Simulation summary

r2SCAN + SOC gives Bi2SeS2 [Immm] (remark: The undoped crystal's own electrons and holes change the coefficient by 10 μV/K or more up to 10¹⁹ per cm³ at 600 K and up to 10²⁰ at 900 K, and the second set's often at heavier doping and lower temperature too. Those values, of which some even have their sign reversed, hang on the gap, and on giving electrons and holes the same relaxation time. r2SCAN usually makes a gap too narrow. HSE06 gives these bands a gap of 0.41 eV) a Seebeck coefficient along a at zero doping and T = 300 K of -265 μV K⁻¹, a Seebeck coefficient along a at zero doping and T = 600 K of -264 μV K⁻¹, a Seebeck coefficient along a at zero doping and T = 900 K of -217 μV K⁻¹, an intrinsic Seebeck coefficient along the b axis at 300 K of 86 μV K⁻¹, an intrinsic Seebeck coefficient along the b axis at 600 K of 74 μV K⁻¹ and an intrinsic Seebeck coefficient along the b axis at 900 K of 41 μV K⁻¹.